1. Sc5PTe4 (R-3m): r²SCAN+rVV10 unit-cell volume (hexagonal axes) 713.4 Å³, number of formula units Z 3